Calculated properties

| Crystal | Space group | Case | Theory | Result |
|---|---|---|---|---|
| BiMnO6SbSr | Pc | - | r2SCAN+U | mean Mn spin magnetic moment including the spin polarization it induces 5 Bohr magnetons |
| AgGeInTe4 | I-4 | indium-on-germanium antisite (In_Ge) | HSE06 hybrid DFT | E(0/-) - E_VBM 0.03 eV; E_CBM - E(0/-) 1.32 eV |